[PET-OMat-S (machine-learned potential)] niobium monocarbide [No. 187]: volume of the unit cell (2 atoms) = 23.51 Å³
[r²SCAN] W3O5 (tungsten oxide) [No. 14]: volume of the unit cell = 807.7 Å³, number of formula units Z = 8, volume per atom = 12.62 Å³
[LDA] Zn2Li4SiGeS8 [No. 5]: volume of the unit cell = 605.2 Å³, number of formula units Z = 2, volume per atom = 18.91 Å³
[AM05] willemite-II silicon nitride: volume of the unit cell (Z = 4) = 270.6 Å³
[r²SCAN] Ti3Al2C2 (titanium aluminum carbide) [No. 166]: volume of the unit cell (hexagonal axes) = 281.4 Å³, number of atoms in the cell = 21
[r²SCAN] Cs2TaCl6 (cesium tantalum chloride) [No. 225]: volume of the unit cell = 1115 Å³, number of formula units Z = 4
[GFN1-xTB (tight binding)] PbSi7C8 [No. 156]: volume of the unit cell (16 atoms) = 191.2 Å³
[MACE-MPA-0 (machine-learned potential)] intermetallic FeCoPd6 [No. 123]: volume of the unit cell (8 atoms) = 117.6 Å³